Q: What does r2SCAN give for a random alloy of Al0.875Mo0.125N [P63mc]?
A: The mean nearest-neighbor Al–N bond distance is 1.90 Å and the mean nearest-neighbor Mo–N bond distance is 2.09 Å.

Q: What does HSE06 give for triclinic Sc4Hf3O12 (scandium hafnium oxide) [P1]?
A: The computed band-gap energy is 5.99 eV.

Q: What does r2SCAN+rVV10 give for monoclinic C14H12ClCuN2O4 [C2/c]?
A: The occupation n_2p per C atom is 2.4, the carbon 2p band centre (filled states only, valence band top at zero) is -6.38 eV, the occupation n_2p per O atom is 4.3, the oxygen 2p band centre (filled states only, valence band top at zero) is -5.50 eV, the occupation n_3p per Cl atom is 5.7 and the chlorine 3p band centre (filled states only, valence band top at zero) is -2.33 eV.

Task: estimate the r2SCAN result for Hg7S2Te5 [R3m] (at 0.5 GPa).
Answer: (V − V0)/V0 -1.118 %

Q: What does r2SCAN give for the (10-10) surface of Zr5AlPb3 [P63/mcm] (ending in Pb over Zr)?
A: The WF is 4.18 eV.

Task: estimate the rMS-RPBEl result for orthorhombic MoAs2 (molybdenum arsenide) [Cmc21].
Answer: computed band-gap energy 0.00 eV
When MoAs2 (C2/m) is measured, the band gap is 0 eV (a metal, no gap).

Q: What does r2SCAN give for CaFeCuC [P4/nmm]?
A: The resistivity–mean free path product along the worst axis is 70.6 ×10⁻¹⁶ Ω m².

Q: What does r2SCAN with HSE06 band edges give for Eu/InGaP2(001) (remark: this method failed a lab check: a barrier's change between two contacts on one III–V crystal; this method failed a lab check: a barrier's change between two nitrides or other such compounds on Si or Ge)?
A: The n-type barrier height is 0.28 eV and the p-type barrier height is 1.45 eV.